Computed values

1. BiCa12O3P2Sb3 (Fmm2): DFT-PBEsol unit cell volume (Z = 4) 2002 Å³
2. FrLuS2 (R-3m): r²SCAN+SOC unit cell volume (hexagonal axes, 12 atoms) 342.5 Å³, volume per atom 28.54 Å³
3. Co3La2 (Cmce): DFT-PBE unit cell volume 383.9 Å³, number of atoms in the cell 20, volume per atom 19.19 Å³
4. AgHgNaO2 (I4mm): DFT-PBEsol unit cell volume 152.7 Å³, number of atoms in the cell 10
5. F6NbTl (Fm-3m): DFT-r2SCAN unit cell volume 836.8 Å³, number of atoms in the cell 32
6. 1T-tantalum ditelluride (P-3m1): rVV10 unit cell volume (Z = 1) 84.46 Å³
7. As2BaHfO8 (C2/m): r²SCAN+D3(BJ)-ATM unit cell volume (Z = 2) 375.8 Å³
8. AuV6 (R-3): DFT-r2SCAN unit cell volume (hexagonal axes) 289.8 Å³, number of formula units Z 3
9. CuS4W (P2/c): DFT-r2SCAN unit cell volume 221.0 Å³, number of atoms in the cell 12
10. AsNi3Ti2Zr (Pmm2): DFT-r2SCAN unit cell volume 199.1 Å³, number of formula units Z 2
11. As2K5Li (R-3m): WC unit cell volume (hexagonal axes) 773.5 Å³, number of formula units Z 3, volume per atom 32.23 Å³
12. P2S6Ti (Fdd2): DFT-r2SCAN unit cell volume (Z = 8) 1897 Å³
13. FeMnPt (Cm): DFT-PBE unit cell volume 79.75 Å³, number of formula units Z 2
14. Al4F30In4NiZn (P-1): r²SCAN+rVV10 unit cell volume (Z = 1) 468.0 Å³
15. NiRhTa4 (I422): DFT-r2SCAN unit cell volume 194.5 Å³, number of atoms in the cell 12
16. BiSb3 (Fm-3m): DFT-PBEsol unit cell volume (Z = 4) 433.8 Å³
17. OsPdS3 (Pna21): r²SCAN+rVV10 unit cell volume (Z = 4) 322.0 Å³
18. Hg2SnF6 (C2/m): DFT-PBE unit cell volume 370.4 Å³, number of formula units Z 2
19. LuScSe2 (P4/mmm): r²SCAN+rVV10 unit cell volume 84.15 Å³, number of atoms in the cell 4
20. Ge2ZnH6 (I4/mmm): DFT-PBEsol unit cell volume (18 atoms) 164.9 Å³, volume per atom 9.160 Å³
21. Ba2C6MgN6O6 (R-3): DFT-PBEsol unit cell volume (hexagonal axes, 63 atoms) 707.2 Å³, volume per atom 11.22 Å³
22. Mg3ZnGe2Si2N8 (P1): PET-OMat-S (machine-learned potential) unit cell volume 181.8 Å³, number of formula units Z 1
23. Al3LuSe6 (P-31c): r²SCAN+rVV10 unit cell volume 676.6 Å³, number of formula units Z 2, volume per atom 33.83 Å³
24. CuOSSc (Pmm2): optB88-vdW unit cell volume (4 atoms) 59.42 Å³